First-principles data

We ran MACE-MPA-0 (machine-learned potential) on TlHIBr (space group Ima2) and found that its cell volume is 540.3 Å³ and its number of atoms in the cell is 16. When wurtzite aluminum nitride (space group P6_3mc) is calculated with DFT (LDA), the unit cell volume is 41.01 Å³ and the number of formula units Z is 2. We ran SevenNet-0 (machine-learned potential) on NiCr2CN (space group Cmc2_1) and found that its unit-cell volume (20 atoms) is 177.6 Å³ and its volume per atom is 8.882 Å³. We ran DFT-PBE on ordered Si1.5Ge0.5C (space group Pm) and found that its cell volume is 162.1 Å³ and its number of atoms in the cell is 12. We ran Buckingham (force field) on TiO2 (titania) (space group Pnma) (remark: doubtful: it relaxed to a cell whose proportions differ from the given one's by over 8%) and found that its unit cell volume is 206.5 Å³, its number of formula units Z is 4 and its volume per atom is 17.21 Å³. We ran DFT-r2SCAN on HfGaScO5 (space group Cmc2_1) and found that its conventional cell volume is 405.4 Å³ and its number of formula units Z is 4. We ran vdW-DF-cx on RbTl2NbSe4 (space group I-42m) and found that its cell volume is 509.1 Å³ and its number of atoms in the cell is 16. When MgCdHg2Se4 (space group Pmm2) is calculated with DFT-PBEsol, the conventional cell volume (8 atoms) is 224.5 Å³. When Sn3SSe2 (space group C2/c) is calculated with BEEF-vdW, the unit cell volume (Z = 4) is 665.4 Å³. We ran DFT-r2SCAN on OsRu2W (space group Pmmn) and found that its unit cell volume is 113.5 Å³, its number of formula units Z is 2 and its volume per atom is 14.19 Å³. We ran DFT-r2SCAN on ordered CdSn0.5Si0.5As2 (space group C2) and found that its cell volume V (16 atoms) is 417.8 Å³. We ran r2SCAN+rVV10 on Au2RuSe3 (space group C2/m) and found that its volume of the conventional unit cell is 538.6 Å³ and its number of formula units Z is 4. We ran DFT-PBEsol on Al2Ba3O6 (space group I4/mmm) and found that its cell volume V is 319.4 Å³, its number of formula units Z is 2 and its volume per atom is 14.52 Å³. When Ca2HfSnPN3 (space group Pm) is calculated with MACE-MPA-0 (machine-learned potential), the volume of the conventional unit cell is 124.7 Å³, the number of formula units Z is 1 and the volume per atom is 15.59 Å³. When Co2PdSn4 (space group R-3m) is calculated with MACE-MPA-0 (machine-learned potential), the unit-cell volume (hexagonal axes, Z = 3) is 407.1 Å³. We ran DFT-r2SCAN on Ni2BaSi2 (space group Cmcm) and found that its conventional cell volume is 394.4 Å³ and its number of formula units Z is 4. When ordered HfNiSi0.5Ge0.5 (space group P-4m2) is calculated with MACE-MPA-0 (machine-learned potential), the cell volume V (6 atoms) is 98.17 Å³. We ran optB88-vdW on cubic calcium titanium oxide (space group Pm-3m) and found that its unit cell volume is 58.03 Å³ and its number of atoms in the cell is 5. When Ge3NbO8 (space group Cmmm) is calculated with DFT-PBEsol, the conventional cell volume is 228.6 Å³ and the number of atoms in the cell is 24. When Li2KBO3 (space group Pnma) is calculated with DFT-r2SCAN, the volume of the unit cell is 325.4 Å³, the number of formula units Z is 4 and the volume per atom is 11.62 Å³. We ran DFT-PBEsol on PbH4O2Br2 (space group C2/m) and found that its cell volume V is 369.8 Å³, its number of atoms in the cell is 18 and its volume per atom is 20.55 Å³. When Sr3Sb2O8 (space group R-3m) is calculated with PET-OMAD-S (machine-learned potential), the conventional cell volume (hexagonal axes) is 608.8 Å³ and the number of formula units Z is 3. When SnAu2Mn (space group Fm-3m) is calculated with DFT-PBEsol, the volume of the unit cell is 286.9 Å³, the number of formula units Z is 4 and the volume per atom is 17.93 Å³. We ran r2SCAN+rVV10 on YCaSrKTe4 (space group Imma) and found that its cell volume (Z = 4) is 1112 Å³.